Simulation summary

Formula	Symmetry	Method	Result	lab value
Y4MnS7	Cm, monoclinic	DFT-r2SCAN	energy above hull 34 meV/atom; cohesive energy 5.53 eV/atom; density 3.99 g/cm³	Y4MnS7 (monoclinic, Y5S7 type, C2/m): density 4 g/cm³ (X-ray density)
BaBi2F12	P-1	r²SCAN+rVV10	energy above hull 0.0 meV/atom; cohesive energy 3.73 eV/atom; density 6.05 g/cm³; formation energy with spin-orbit coupling -2.469 eV/atom	-